Calculated properties

Ti8WBi2 (C2/m) by r²SCAN -> Bi 6p orbital occupancy per atom 3.8, DOS-weighted average of E − E_F over occupied Bi 6p states -3.86 eV
hexagonal SnNb4C2P (#187), Al_Sn, 1 in 4 by MS1 -> average DOS within approximately ±0.4 eV of the Fermi level 0.407 states/eV per atom
trigonal CaAs2O6 (#162), Cl_O by HSE -> trap level E_t − E_v (0/+) 4.62 eV, trap depth E_c − E_t (0/+) 1.09 eV, trap level E_t − E_v (-/0) 4.63 eV, trap depth E_c − E_t (-/0) 1.08 eV
tetragonal Co2CsSe2 (#139) by r²SCAN -> bulk modulus K 40 GPa
monoclinic Ta2Ca4O9 (#14) by r²SCAN -> band gap pressure coefficient 7.9 meV/GPa, computed volumetric deformation potential of the energy gap -1.12 eV, computed dE_g^dir/d ln V -0.86 eV, bulk modulus (K) 141 GPa
orthorhombic ScZrY2P2 (#71), -0.8% biaxial strain in the (001) plane by HSE -> average DOS within approximately ±0.2 eV of the Fermi level 0.830 states/eV per atom, elastic strain energy 1.428 meV per atom, mean biaxial stress (tension positive) -1.398 GPa
MgHf4Zn5 (P4/mmm) by PET-MAD-S 1.6 (machine-learned potential) (remark: doubtful: it relaxed to a cell whose proportions differ from the given one's by over 8%; without LO-TO splitting) -> maximum zone-center phonon frequency (no LO-TO splitting) 235 cm⁻¹
amorphous Ta60Nb40 oxide by r2SCAN+rVV10 (remark: a learned potential made the glass; this method failed its lab check; its conductivities tend to be low) -> Allen–Feldman (AF) thermal conductivity at T = 300 K 0.711 W/m·K, coefficient of thermal diffusivity at 300 K 0.333 mm²/s